{"formula": "LuVWO6 (lutetium vanadium tungsten oxide)", "sg": "Pna2_1, orthorhombic", "case": "temperature: 300", "xc": "r²SCAN+U", "Γ_4ph/Γ_total of heat-carrying phonons at room temperature (r2SCAN+U, BTE) [%]": 2.9, "r2SCAN+U BTE phonon MFP at 50% thermal conductivity accumulation at room temperature [nm]": 55.4}